Calculated properties

Calculations on Y6Al2C (space group Fm-3m) with SevenNet-l3i5 (machine-learned potential) yield a volume of 25.3 Å³/atom.
With GGA-PBEsol, we obtain for Mg4ZnHgAs4 (space group P3m1) a volume of 20.6 Å³/atom.
Calculations on Ag4Ba2InSn3 (space group #115) with MS-B86bl yield a volume of 26.7 Å³/atom.
With r2SCAN meta-GGA, we obtain for K3Bi2PaO9 (space group P-3m1) a volume of 15.2 Å³/atom.
Calculations on AlGaN2 (space group Cm) with GGA-PBEsol yield a volume of 10.9 Å³/atom.
Calculations on MoSe2 (space group #187) with rev-vdW-DF2 yield a volume of 21.1 Å³/atom.
Calculations on MoZn2 (space group #194) with r2SCAN meta-GGA yield a volume of 13.7 Å³/atom.
Calculations on Cl6Hf2Li (space group #162) (pressurized to 0.5 GPa) with HSE06 hybrid DFT yield a volume of 21.5 Å³/atom.
With BEEF-vdW, we obtain for Co3Ge3MoSi (space group #1) (pressurized to 7.5 GPa) a volume of 12.7 Å³/atom.
With r2SCAN meta-GGA, we obtain for As2O6Pd (space group #162) a volume of 10.6 Å³/atom.
Calculations on La5Se4Tl (space group #87) with r2SCAN meta-GGA yield a volume of 29.9 Å³/atom.
With r2SCAN meta-GGA, we obtain for Rb2AgRuF6 (space group Fm-3m) a volume of 16.6 Å³/atom.